Crystal	Space group	Case	Functional	Remark	Result
rock-salt ZrN	Fm-3m	dilute Si solute	DFT-r2SCAN	it replaces Zr; with a chemical potential of -2.72 eV for the replaced atom	solution energy relative to the elemental solute 2.23 eV
amorphous In48Sn45Ga7 oxide	-	-	r²SCAN+rVV10	a learned potential made the glass; this method failed its lab check; its conductivities tend to be low	κ_AF at 100 K 0.441 W/mK; κ_AF at 150 K 0.584 W/mK; κ_AF at 200 K 0.684 W/mK; κ_AF at 250 K 0.754 W/mK; κ_AF at 400 K 0.862 W/mK; κ_AF at 500 K 0.895 W/mK
La5Ir2O12	C2/m	(001) surface, ending in half a plane of Ir over 2 O	DFT-r2SCAN	-	sphere-integrated magnetisation of the outermost iridium atoms 1.11 μB
intermetallic Mg₃NiGa₃	C2/m, no. 12	-	DFT-r2SCAN	-	hyperbolic window width 0.00 eV; mean interband ε″ (800–2500 nm) 33